First-principles data

HfMoZr4N6 (Pm) by GGA-PBEsol => volume of the unit cell 136.7 Å³, number of formula units Z 1
RbKSn2O3 (#166) by MACE-MPA-0 (machine-learned potential) => volume of the unit cell (hexagonal axes, Z = 3) 500.0 Å³
Sr2ZrIrO6 (#123) by GGA-PBE => volume of the unit cell (10 atoms) 136.5 Å³, volume per atom 13.65 Å³
cubic inverse perovskite Ca3SiO by GGA-PBEsol => volume of the unit cell 101.7 Å³, number of formula units Z 1